Simulation summary

Ba4OBr6 in No. 186
functional: r²SCAN and r²SCAN+rVV10
remark: signs depend on the cell's orientation
ions' part of the Pockels coefficient (r13): -0.55 pm/V
ions' part of the Pockels coefficient (r51): -0.39 pm/V
ions' part of the Pockels coefficient (r33): -0.06 pm/V